First-principles data

According to r2SCAN+rVV10, Ga(CO$_3$)F [P$\bar{1}$] has a volume of the conventional unit cell (12 atoms) of 126.0 Å³ and a volume per atom of 10.50 Å³.
According to r2SCAN+rVV10, lithium dichromate [P$\bar{1}$] has a unit cell volume of 246.2 Å³, a number of formula units Z of 2 and a volume per atom of 11.19 Å³.
According to CHGNet 0.3.0 (machine-learned potential), tungsten digermanide [P6$_2$22] has a cell volume V (Z = 3) of 139.6 Å³ and a volume per atom of 15.51 Å³.
According to r2SCAN+rVV10, In$_3$GaS$_4$ [R3m] has a conventional cell volume (hexagonal axes) of 1205 Å³ and a number of atoms in the cell of 48.
At the r2SCAN+rVV10 level, zinc-blende beryllium selenide shows a unit-cell volume (Z = 4) of 136.4 Å³.
At the optB88-vdW level, TiTaNbIr [F$\bar{4}$3m] shows a cell volume (Z = 4) of 261.3 Å³.
At the r2SCAN+D4 level, chlorine dioxide [P$\bar{1}$] shows a conventional cell volume (Z = 6) of 305.3 Å³ and a volume per atom of 16.96 Å³.
At the r2SCAN meta-GGA level, MnAl$_3$C$_3$ [R3m] shows a unit cell volume (hexagonal axes) of 240.7 Å³ and a number of atoms in the cell of 21.
At the LAK level, PtCuGa4 [P4/mmm] shows a cell volume V (6 atoms) of 104.2 Å³.
At the DFT-LDA level, Rh$_3$Zn [P6$_3$/mmc] shows a volume of the conventional unit cell (8 atoms) of 105.4 Å³.
At the AM05 level, Hg₆SeSTe₄ [Cm] shows a volume of the unit cell of 781.0 Å³ and a number of atoms in the cell of 24.
According to MS1, magnesium orthogermanate [Cmc2$_1$] has a unit cell volume (28 atoms) of 264.5 Å³.
At the DFT (PBE) level, NbSTe [F$\bar{4}$3m] shows a cell volume V of 1214 Å³, a number of formula units Z of 16 and a volume per atom of 25.30 Å³.
At the r2SCAN meta-GGA level, Gd$_2$ICl$_5$ [Pm] shows a unit cell volume of 231.9 Å³ and a number of atoms in the cell of 8.
According to DFT (PBEsol), Lu$_2$GaAlO$_6$ [R3] has a volume of the unit cell (hexagonal axes, 30 atoms) of 337.5 Å³.
According to PET-MAD-S 1.6 (machine-learned potential), Ta$_4$BP [I422] has a unit-cell volume of 172.9 Å³, a number of formula units Z of 2 and a volume per atom of 14.41 Å³.
According to DFT (PBEsol), Zn$_2$STe [P$\bar{4}$m2] has a unit cell volume of 93.00 Å³, a number of formula units Z of 1 and a volume per atom of 23.25 Å³.
According to PET-OMat-S+D3(BJ) (machine-learned potential), magnesium sulphide [P6$_3$mc] has a conventional cell volume (12 atoms) of 267.0 Å³.
According to SG4, Ti3NbGa2N2 [P3m1] has a unit cell volume (8 atoms) of 103.6 Å³.
At the DFT-LDA level, orthorhombic thallium(I) chloride shows a unit-cell volume of 220.2 Å³, a number of formula units Z of 4 and a volume per atom of 27.53 Å³.
According to SevenNet-l3i5 (machine-learned potential), stannite copper cadmium tin selenide [I$\bar{4}$2m] has a unit cell volume (16 atoms) of 406.0 Å³.
At the DFT (PBE) level, Ga5P2As3 [I-4m2] shows a conventional cell volume of 459.9 Å³ and a number of formula units Z of 2.
At the r2SCAN+rVV10 level, C$_5$H$_3$N$_2$S$_2$ [P2$_1$] shows a unit cell volume (Z = 2) of 277.7 Å³.
At the DFT (PBEsol) level, cristobalite-type boron phosphate [I$\bar{4}$] shows a unit cell volume (12 atoms) of 127.7 Å³.